DFT results

formula & symmetry & method & energy above hull [meV/atom] & cohesive energy [eV/atom] & density [g/cm³] \\
\hline
monoclinic KB$_5$O$_7$(OH)$_2$·H$_2$O & P2$_1$/c & r2SCAN+rVV10 & 0.0 & 5.69 & 2.20 \\